{"formula": "Y₄Rh₇Sb₆", "sg": "Im3̄m", "case": "121Sb Mössbauer spectrum", "xc": "r2SCAN", "Sb isomer shift relative to InSb [mm/s]": 1.60, "Sb quadrupole coupling constant [mm/s]": -4.13, "Vzz at the Sb nucleus [×10²¹ V/m²]": 9.42, "asymmetry parameter of the electric field gradient at Sb": 0.00}
{"formula": "TaSbF₁₀", "sg": "P1̄", "case": "121Sb Mössbauer spectrum", "xc": "r2SCAN+rVV10", "Sb isomer shift relative to InSb [mm/s]": 9.78, "Sb quadrupole coupling constant [mm/s]": 4.64, "Vzz at the Sb nucleus [×10²¹ V/m²]": -10.6, "asymmetry parameter of the electric field gradient at Sb": 0.75}
{"formula": "KSbO3", "sg": "Fd-3m", "case": "121Sb Mössbauer spectrum", "xc": "r2SCAN", "Sb isomer shift relative to InSb [mm/s]": 8.52, "Sb quadrupole coupling constant [mm/s]": 1.02, "Vzz at the Sb nucleus [×10²¹ V/m²]": -2.32, "asymmetry parameter of the electric field gradient at Sb": 0.00}
{"formula": "Hf₁₀Ga₃Sb₃", "sg": "P6̄2m", "case": "121Sb Mössbauer spectrum", "xc": "r2SCAN", "Sb isomer shift relative to InSb [mm/s]": 2.47, "Sb quadrupole coupling constant [mm/s]": 4.28, "Vzz at the Sb nucleus [×10²¹ V/m²]": -9.77, "asymmetry parameter of the electric field gradient at Sb": 0.95}
{"formula": "SrCuSb", "sg": "I4₁md", "case": "121Sb Mössbauer spectrum", "xc": "r2SCAN+rVV10", "Sb isomer shift relative to InSb [mm/s]": 1.96, "Sb quadrupole coupling constant [mm/s]": 4.41, "Vzz at the Sb nucleus [×10²¹ V/m²]": -10.1, "asymmetry parameter of the electric field gradient at Sb": 0.04}